First-principles data

rev-vdW-DF2 gives the (11-20) hexagonal SrPtSb surface (space group P-6m2) (thickness t = 9.0 Å) (remark: doubtful: it includes the strain energy of another functional's geometry) a surface energy σ of 0.92 J/m^2. r2SCAN gives LiCa2ReN4 (space group P21/m) a nearest-neighbour Re–N distance of 1.81 Å, a nearest-neighbour Li–N distance of 2.00 Å and a nearest-neighbour Ca–N distance of 2.46 Å. HSE06 predicts that the (001) beta-ReCl4 surface (space group P2/c) (top layer Cl, then Cl and Cl, from the bulk band edges) has a VBM depth below vacuum of 7.61 eV. r2SCAN gives monoclinic LaY2Au3 (space group P21/m) a total magnetic moment per atom of 0.00 μB/atom.